{"compound": "CaY2VO6", "space_group": "P1", "method": "r2SCAN+U", "magnetic moment on the vanadium atom [μB]": 0.78}
{"compound": "tetragonal europium orthovanadate", "space_group": "I41/amd, No. 141", "method": "r2SCAN", "magnetic moment on the europium atom [μB]": 5.93}
{"compound": "Cs2K3PuO6", "space_group": "C2/m, No. 12", "method": "r2SCAN+U", "magnetic moment on the plutonium atom [μB]": 1.30}
{"compound": "Na2CrNpSe4", "space_group": "P2/m, No. 10", "method": "r2SCAN", "magnetic moment on the chromium atom [μB]": 3.28, "magnetic moment on the neptunium atom [μB]": 3.53}
{"compound": "CsHg2MnBr8", "space_group": "P-1, No. 2", "method": "r2SCAN+U+rVV10", "magnetic moment on the manganese atom [μB]": 3.97}
{"compound": "MnSn2F6", "space_group": "C2/c, No. 15", "method": "r2SCAN+U", "magnetic moment on the manganese atom [μB]": 4.19}
{"compound": "UTiF6", "space_group": "Immm, No. 71", "method": "r2SCAN+U", "magnetic moment on the uranium atom [μB]": 2.44, "magnetic moment on the titanium atom [μB]": 0.76}
{"compound": "C10H18CuN6S2", "space_group": "P-1, No. 2", "method": "r2SCAN+rVV10", "magnetic moment on the copper atom [μB]": 0.50}